DFT results

Formula; Symmetry; Functional; Result
Pd2AuSn4; R-3m; DFT-r2SCAN; "rigidity modulus 26.9 GPa; Young's modulus E 73.5 GPa; Poisson coefficient 0.37; theoretical density 9.55 g/cm3; bulk modulus B 93.3 GPa; AU 0.36"
L12 CrPt3; Pm-3m; DFT-r2SCAN; "rigidity modulus 91 GPa; Young's modulus E 242 GPa"
BaAg2Ta2O7; I4/mmm; DFT-r2SCAN; "rigidity modulus 62.0 GPa; Young's modulus E 165 GPa; Poisson coefficient 0.33; theoretical density 8.07 g/cm3; bulk modulus B 154 GPa; AU 0.94"
ZrPd3Si3; Cmcm; DFT-r2SCAN; "rigidity modulus 64.4 GPa; Young's modulus E 170 GPa; Poisson coefficient 0.32; theoretical density 7.79 g/cm3; bulk modulus B 157 GPa; AU 0.52"
Rh4Pt3; Imm2; DFT-r2SCAN; "rigidity modulus 121 GPa; Young's modulus E 315 GPa; Poisson coefficient 0.31; theoretical density 16.4 g/cm3; bulk modulus B 271 GPa; AU 0.26"
Y3RhGa3Ge2; P-62m; DFT-r2SCAN; "rigidity modulus 64.1 GPa; Young's modulus E 157 GPa; Poisson coefficient 0.23; theoretical density 6.84 g/cm3; bulk modulus B 95.3 GPa; AU 0.39"
Fe2WO6; Pnnm; r2SCAN+U; "rigidity modulus 68.8 GPa; Young's modulus E 177 GPa; Poisson coefficient 0.29; theoretical density 6.37 g/cm3; bulk modulus B 125 GPa; AU 0.78"
Ca4Ag3Zn; Pmm2; DFT-r2SCAN; "rigidity modulus 16.5 GPa; Young's modulus E 43.2 GPa; Poisson coefficient 0.31; theoretical density 4.28 g/cm3; bulk modulus B 36.6 GPa; AU 0.71"